Simulation summary

When RbCa2Cl5 (space group Immm) (+1.2% shear strain between [010] and [100]) is calculated with PET-OMAD-S (machine-learned potential), the lowest optical phonon at the zone centre (negative if imaginary) is 40.76 cm⁻¹. We ran r2SCAN+rVV10 on C16H18Cl2N2O10Pd (space group #2) and found that its electron effective mass is 4.40 electron masses. We ran r2SCAN+rVV10 shifted to the HSE06 gap on Ca3Rb2Br8 (space group #12) and found that its refractive index at long wavelengths is 1.66, its electronic permittivity is 2.76, its refractive index at 589 nm is 1.69, its birefringence at long wavelengths is 0.005, its birefringence at 589 nm is 0.006 and its Abbe number is 36. We ran HSE on In3BAs3Sb (space group #25) and found that its bulk modulus is 60 GPa. We ran HSE on RhPt2Zn (space group Cmmm) (-4.5% biaxial strain in the (001) plane) and found that its computed band gap is 0.0 eV. When Ca2FeRhSn4 (space group Amm2) is calculated with r²SCAN, the log moment slope with log volume is 0.88 and the hydrostatic bulk modulus is 63.0 GPa. We ran r²SCAN on InCo2Sc3 (space group #123) and found that its colour CIELAB (L*) is 74, its colour CIELAB (a*) is -2, its colour CIELAB (b*) is -1 and its colour CIELAB (C*) is 2. When GeSeS (space group P-4) is calculated with r2SCAN+rVV10, the volume is 25 Å³ per atom.